Calculated properties

Formula; Symmetry; Method; Result
cubic Cr (chromium); Im-3m; revPBE+D3; conventional cell volume (2 atoms) 22.48 Å³
monoclinic Pd2 Sr1 Y1; Pm; r2SCAN; cell volume (4 atoms) 98.98 Å³
La7Pd3; P63mc; r2SCAN; "volume of the conventional unit cell 616.0 Å³; number of formula units Z 2"
tetragonal Al1 Fe4 Ga1 Ta2; P4/mmm; PBEsol; "unit cell volume 99.76 Å³; number of formula units Z 1"
monoclinic Cl1 Te1; C2/m; rev-vdW-DF2; "cell volume V 470.6 Å³; number of atoms in the cell 16"
tetragonal Cd1 Pb1 S2; P4/mmm; HSE06; cell volume (Z = 1) 94.13 Å³
monoclinic Pb1 S1 Se1 Sn1; C2/m; PBEsol; unit cell volume (Z = 4) 414.9 Å³
Pd2Ni3In2; C2/m; HSE06; "conventional cell volume 201.7 Å³; number of atoms in the cell 14; volume per atom 14.41 Å³"